Simulation summary

## cesium scandium magnesium antimonide (CsScMgSb₂) (I4̄m2, #119)
r²SCAN results
cell volume V: 365.0 Å³
number of formula units Z: 2

## rubidium copper indium bromide (RbCuIn₂Br₈) (R3̄, #148)
r2SCAN+rVV10 results
cell volume V (hexagonal axes): 1117 Å³
number of atoms in the cell: 36

## cadmium mercury sulfide (Cd₂HgS₃) (Cmc2₁, #36)
r²SCAN results
cell volume V (Z = 4): 614.8 Å³

## InGa₂BN₄ (R3m, #160)
HSE06 results
cell volume V (hexagonal axes, Z = 3): 263.0 Å³
volume per atom: 10.96 Å³

## L12 LuPt₃ (Pm3̄m, #221)
r2SCAN+D4 results
cell volume V: 65.96 Å³
number of formula units Z: 1
volume per atom: 16.49 Å³

## As3Ga3N4Sb2 (P3m1)
rVV10 results
cell volume V (12 atoms): 218.6 Å³

## titanium manganese antimonide (TiMnSb) (P4/nmm, #129)
r²SCAN results
cell volume V: 102.9 Å³
number of formula units Z: 2

## ordered Cd₀.₆₂₅Zn₀.₃₇₅S₀.₁₂₅Se₀.₈₇₅ (R3m, #160)
Stillinger-Weber (force field) results
cell volume V (hexagonal axes): 1217 Å³
number of atoms in the cell: 48

## In₃GaN₃Sb (Pmm2, #25)
LDA results
cell volume V: 138.2 Å³
number of atoms in the cell: 8
volume per atom: 17.28 Å³

## cubic CsPbBr3 (Pm-3m)
CHGNet 0.3.0 (machine-learned potential) results
cell volume V: 219.0 Å³
number of atoms in the cell: 5

## terbium indium sulfide (TbInS₂) (C2/m, #12)
PET-OMat-S (machine-learned potential) results
cell volume V (Z = 2): 209.9 Å³

## Yb2Ag3RuSi4 (C222)
r²SCAN results
cell volume V (Z = 2): 356.4 Å³
volume per atom: 17.82 Å³

## ZrPd₉Al₂ intermetallic (P4/mmm, #123)
r²SCAN results
cell volume V (12 atoms): 180.2 Å³

## tantalum platinum telluride (TaPtTe₄) (P2/m, #10)
PBE+D3(BJ) results
cell volume V (Z = 1): 154.9 Å³

## beryllium tin arsenide (BeSnAs₂) (R3m, #160)
revTPSS results
cell volume V (hexagonal axes): 268.2 Å³
number of atoms in the cell: 12

## SrMnSn₂ intermetallic (I4/mmm, #139)
r²SCAN results
remark: not the ground state
cell volume V (16 atoms): 464.4 Å³

## NiPS₃ (nickel phosphorus trisulfide) (C2/m, #12)
HSE06 results
cell volume V (20 atoms): 428.4 Å³

## ordered BaZr₀.₅Ti₀.₅O₃ (P4/mmm, #123)
SevenNet-0 (machine-learned potential) results
cell volume V (10 atoms): 142.5 Å³

## FePtNi₂ intermetallic (P2/m, #10)
EAM (force field) results
cell volume V (Z = 3): 140.8 Å³
volume per atom: 11.73 Å³

## NpOBr2 (Cm)
r2SCAN+rVV10 results
cell volume V: 188.5 Å³
number of atoms in the cell: 8

## copper zinc indium selenide (CuZn₂InSe₄) (I4̄2m, #121)
PBE results
cell volume V: 392.6 Å³
number of atoms in the cell: 16

## CoIn4 (I4/mmm)
PBEsol results
cell volume V (Z = 2): 222.8 Å³

## Mg₂SnPbS₂Se₂ (Cm, #8)
r2SCAN+rVV10+SOC results
cell volume V (16 atoms): 365.1 Å³

## HfTiS4 (Imma)
SG4 results
cell volume V: 484.8 Å³
number of formula units Z: 4

## yttrium aluminum tantalum oxide (YAlTa₂O₈) (I4̄, #82)
r²SCAN results
cell volume V (Z = 2): 259.7 Å³
volume per atom: 10.82 Å³

## ZnVO2S (P4/mmm)
PBE results
cell volume V (Z = 1): 68.54 Å³

## TaWCo₄ intermetallic (F4̄3m, #216)
MACE-MPA-0 (machine-learned potential) results
cell volume V: 296.6 Å³
number of formula units Z: 4

## barium manganese fluoride (BaMn₂F₆) (P3̄1m, #162)
PBEsol results
cell volume V (Z = 1): 147.1 Å³

## Mg₂IrSn intermetallic (P6₃/mmc, #194)
r²SCAN results
cell volume V (8 atoms): 153.4 Å³

## Mg₂ZnSe₂S (Cmc2₁, #36)
r²SCAN results
cell volume V: 572.9 Å³
number of formula units Z: 4

## Li₂Hg(HF₂)F₄ (C2/m, #12)
r²SCAN results
cell volume V (20 atoms): 214.6 Å³

## SrTiO3 (Imma)
PET-OMAD-S+D3(BJ) (machine-learned potential) results
cell volume V: 230.2 Å³
number of atoms in the cell: 20
volume per atom: 11.51 Å³